According to r2SCAN, zinc-blende InSb (F-43m) has a volume of the unit cell of 282.1 Å³ and a number of formula units Z of 4. According to r2SCAN, Li2CuO2 (No. 12) has a unit cell volume (Z = 2) of 91.70 Å³ and a volume per atom of 9.170 Å³. According to MACE-MPA-0 (machine-learned potential), BiTaO4 (Cmmm) has a cell volume V (12 atoms) of 174.7 Å³. According to PBE, Rb3Tl3Cr2Se6 (No. 189) has a unit cell volume of 500.5 Å³, a number of formula units Z of 1 and a volume per atom of 35.75 Å³. At the PBEsol level, Sr4O2TeSe (No. 38) shows a volume of the conventional unit cell of 420.5 Å³ and a number of atoms in the cell of 16. At the r2SCAN+rVV10 level, KAl(SO4)2 (No. 147) shows a conventional cell volume (12 atoms) of 148.3 Å³. At the r2SCAN level, ScZrS3 (No. 188) shows a unit-cell volume of 219.4 Å³ and a number of atoms in the cell of 10. At the PBEsol level, ferroelectric LiNbO3 (R3c) shows a unit cell volume (hexagonal axes, Z = 6) of 315.2 Å³. According to PBE, ScPb2NbO6 (No. 25) has a conventional cell volume (Z = 1) of 145.2 Å³ and a volume per atom of 14.52 Å³. At the r2SCAN level, body-centered cubic Au shows a unit cell volume of 35.38 Å³ and a number of atoms in the cell of 2. At the PBEsol level, CoCuNi2 (No. 10) shows a unit cell volume (Z = 2) of 84.76 Å³ and a volume per atom of 10.59 Å³. According to r2SCAN, Ca2AgAu3In2 (No. 115) has a unit cell volume of 170.4 Å³ and a number of formula units Z of 1. According to PBEsol, V3HfCN3 (No. 123) has a unit cell volume of 76.33 Å³, a number of atoms in the cell of 8 and a volume per atom of 9.542 Å³. According to PBEsol, ordered SnSe0.5Te0.5 (No. 123) has a conventional cell volume of 114.7 Å³ and a number of atoms in the cell of 4. At the r2SCAN level, CuZr4Se4S4 (No. 216) shows a volume of the unit cell (52 atoms) of 1177 Å³. At the MACE-MPA-0 (machine-learned potential) level, K2Hf2O5 (No. 12) shows a volume of the unit cell of 336.4 Å³ and a number of formula units Z of 2. According to HSE06, Mg3MoN4 (Pmn21) has a unit cell volume of 203.5 Å³ and a number of formula units Z of 2. At the r2SCAN level, cubic SrHfO3 shows a unit cell volume (Z = 1) of 69.85 Å³. At the PBEsol level, Hf2TiN2 (No. 12) shows a cell volume V of 127.6 Å³ and a number of atoms in the cell of 10. According to r2SCAN, Mn8Fe6Si4Bi5 (Cmmm) has a unit cell volume (Z = 2) of 747.0 Å³. According to PBEsol, Cu3CdO4 (No. 166) has a unit cell volume (hexagonal axes) of 481.8 Å³ and a number of formula units Z of 6. At the LDA level, rhombohedral Bi shows a cell volume (hexagonal axes) of 204.3 Å³ and a number of atoms in the cell of 6. According to r2SCAN, Sc9Sb3N8 (No. 164) has a cell volume of 580.4 Å³, a number of formula units Z of 2 and a volume per atom of 14.51 Å³. At the r2SCAN+rVV10 level, C8H11FeO5 (No. 11) shows a unit cell volume (50 atoms) of 431.0 Å³. According to rSCAN, rock-salt TiN (Fm-3m) has a unit cell volume (Z = 4) of 75.73 Å³. According to PBEsol, SrZn2Ge2 (No. 139) has a cell volume of 198.7 Å³ and a number of formula units Z of 2. According to r2SCAN, Sc2Ir5BeB2 (No. 127) has a cell volume of 253.6 Å³ and a number of formula units Z of 2. At the r2SCAN+U+rVV10 level, TlMn2InCl6 (No. 15) shows a cell volume of 1142 Å³ and a number of formula units Z of 4. According to r2SCAN+D3(BJ), wurtzite BP has a unit cell volume of 46.21 Å³, a number of formula units Z of 2 and a volume per atom of 11.55 Å³. According to r2SCAN, Sc5Rh6Cu (Immm) has a unit-cell volume (Z = 2) of 379.0 Å³. At the r2SCAN+D3(BJ) level, AcHClI (No. 160) shows a unit cell volume (hexagonal axes) of 344.5 Å³ and a number of atoms in the cell of 12. According to PET-OMat-S (machine-learned potential), Co2Sn (No. 194) has a unit cell volume of 83.19 Å³ and a number of formula units Z of 2.